Calculated properties

Compound; Space group; Theory; Result
AlP0.9375Sb0.0625–In0.125Ga0.875P heterointerface on a (001) GaAs substrate; -; HSE06 + spin-orbit coupling; "conduction band offset (In0.125Ga0.875P relative to AlP0.9375Sb0.0625) 0.400 eV; valence band offset (AlP0.9375Sb0.0625 relative to In0.125Ga0.875P) -0.327 eV; calculated band gap of AlP0.9375Sb0.0625 1.674 eV; calculated band gap of In0.125Ga0.875P 1.747 eV"
Ca2LaGeS4Cl3; Cmc21; DFT-r2SCAN; V/N 23.6 Å^3/atom